Fe$_{3}$Sn$_{7}$ (space group Im-3m), double counting: fixed, bands: r2scan, kelvin: 600; r2SCAN+DMFT at 600 K with a fixed double counting, paramagnetic; energy gap from paramagnetic DMFT 0.0 eV; largest screened local moment along one axis from paramagnetic DMFT 0.90 μ_B; maximum instantaneous local moment along a single axis (DMFT) 1.96 μ_B